DFT results

crystal	symmetry	theory	remark	enthalpy of formation [eV/atom]
Ti3Zn	Pm-3m	TPSS	doubtful: it includes the strain energy of another functional's geometry	-0.12